Calculated properties

With r2SCAN+U, we obtain for monoclinic NpHg3Se2Cl6 in C2/m a magnetisation of 0.098 T.
With DFT-r2SCAN, we obtain for hexagonal magnesium niobium sulfide (MgNb3S6) in P6322 a highest phonon energy of 52 meV.
Calculations on LaP5 in P21/m with DFT-r2SCAN yield a static dielectric constant of 16.1.
With DFT-PBEsol, we obtain for a (100) slab of tetragonal chromium phosphide (CrP) in I41md (9.0 Å thick layer) (remark: doubtful) a surface energy of 2.62 J/m2.